- Ag6SF5 [C2/m]: r2SCAN Ag 4d orbital occupancy per atom 9.8, centroid of the occupied Ag 4d PDOS (EF = 0) -2.55 eV, S 3p orbital occupancy per atom 4.7, centroid of the occupied S 3p PDOS (EF = 0) -3.72 eV, F 2p orbital occupancy per atom 5.7, centroid of the occupied F 2p PDOS (EF = 0) -4.24 eV
- LaYbSn [I4/mmm]: r2SCAN La 5d orbital occupancy per atom 2.0, centroid of the occupied La 5d PDOS (EF = 0) -1.51 eV, La 4f orbital occupancy per atom 0.1, centroid of the occupied La 4f PDOS (EF = 0) -1.14 eV, Yb 5d orbital occupancy per atom 1.6, centroid of the occupied Yb 5d PDOS (EF = 0) -2.18 eV
- C₆H₂Cl₃NO₂ [#2]: r²SCAN+rVV10 C 2p orbital occupancy per atom 2.6, centre of gravity of the occupied C 2p states with respect to the top of the valence band -4.98 eV, H 1s orbital occupancy per atom 0.7, centre of gravity of the occupied H 1s states with respect to the top of the valence band -5.80 eV, O 2p orbital occupancy per atom 4.4, centre of gravity of the occupied O 2p states with respect to the top of the valence band -3.18 eV
- Rb3HgNi2F9 [P-3m1]: r²SCAN+U Rb 4p orbital occupancy per atom 6.0, centre of gravity of the occupied Rb 4p states with respect to the top of the valence band -7.85 eV, Hg 5d orbital occupancy per atom 9.9, centre of gravity of the occupied Hg 5d states with respect to the top of the valence band -4.07 eV, Ni 3d orbital occupancy per atom 8.1, centre of gravity of the occupied Ni 3d states with respect to the top of the valence band -1.58 eV